Within r²SCAN+rVV10 with HSE06 band edges, monolayer antimony triiodide stacked on monolayer bismuth oxybromide is found to have a CBM of SbI3 relative to BiOBr of 0.820 eV.

Within r²SCAN+rVV10 with HSE06 band edges, monolayer ZrSeS stacked on monolayer MgAl2Se4 (remark: unreliable, as it has next to no gap) is found to have a CBM of ZrSeS relative to MgAl2Se4 of -1.51 eV.

Within r²SCAN+rVV10 with HSE06 band edges, monolayer platinum disulfide stacked on monolayer PtTeS is found to have a CBM of PtS2 relative to PtTeS of 0.922 eV.

Within r²SCAN+rVV10 with HSE06 band edges, monolayer palladium disulfide stacked on monolayer bismuth oxybromide is found to have a CBM of PdS2 relative to BiOBr of 0.874 eV.

monolayer cadmium bromide stacked on monolayer In2Se3-oct was studied in r²SCAN+rVV10 with HSE06 band edges, where its CBM of CdBr2 relative to In2Se3-oct equals 1.86 eV.

Within r²SCAN+rVV10 with HSE06 band edges, monolayer magnesium chloride stacked on monolayer WTeSe is found to have a CBM of MgCl2 relative to WTeSe of 2.11 eV.

Within r²SCAN+rVV10 with HSE06 band edges, monolayer zirconium nitride chloride stacked on monolayer germanium monosulfide is found to have a CBM of ZrNCl relative to GeS of -1.43 eV.

monolayer CH stacked on monolayer indium monoselenide was studied in r²SCAN+rVV10 with HSE06 band edges, where its CBM of CH relative to InSe equals 3.01 eV.

monolayer tungsten sulfoselenide stacked on monolayer platinum diselenide was studied in r²SCAN+rVV10 with HSE06 band edges, where its CBM of WSeS relative to PtSe2 equals 0.111 eV.

SnO on WSTe was studied in r²SCAN+rVV10 with HSE06 band edges, where its CBM of SnO relative to WSTe equals 0.842 eV.

Within r²SCAN+rVV10 with HSE06 band edges, BiITe on InSe is found to have a CBM of BiITe relative to InSe of -0.564 eV.

Within r²SCAN+rVV10 with HSE06 band edges, monolayer bismuth oxychloride stacked on monolayer gallium germanium telluride is found to have a CBM of BiOCl relative to GaGeTe of -0.923 eV.